Calculated properties

| Compound | Symmetry | Theory | Result |
|---|---|---|---|
| Sr21In8Pb7 | Fm-3m | DFT-r2SCAN | E above hull 6 meV per atom; cohesive energy (E_coh) 2.78 eV/atom; total DOS at the Fermi energy 0.67 per eV per atom; Sommerfeld constant without mass enhancement 56.5 mJ/(mol K²); density 5.16 g cm⁻³; ΔHf (incl. SOC) -0.671 eV/atom |
| Pd3Ag2Au3 | Immm | DFT-r2SCAN | E above hull 0.0 meV per atom; cohesive energy (E_coh) 3.66 eV/atom; total DOS at the Fermi energy 0.22 per eV per atom; Sommerfeld constant without mass enhancement 4.24 mJ/(mol K²); density 14.26 g cm⁻³; ΔHf (incl. SOC) -0.126 eV/atom |
| orthorhombic Ca2Ag4Al5 | Fmmm | DFT-r2SCAN | E above hull 55 meV per atom; cohesive energy (E_coh) 3.30 eV/atom; total DOS at the Fermi energy 0.26 per eV per atom; Sommerfeld constant without mass enhancement 6.7 mJ/(mol K²); density 4.82 g cm⁻³ |
| cubic Y3SnN | Pm-3m | DFT-r2SCAN | E above hull 44 meV per atom; cohesive energy (E_coh) 5.28 eV/atom; total DOS at the Fermi energy 0.54 per eV per atom; Sommerfeld constant without mass enhancement 6.35 mJ/(mol K²); density 6.03 g cm⁻³; ΔHf (incl. SOC) -1.203 eV/atom |